Simulation summary

* Sn4Ge3Si3 in Imm2, No. 44, biaxially strained by -4.5% in the (001) plane: r²SCAN longest Si–neighbour distance in the first coordination sphere 2.553 Å, out-of-plane strain normal to (001) 3.804 %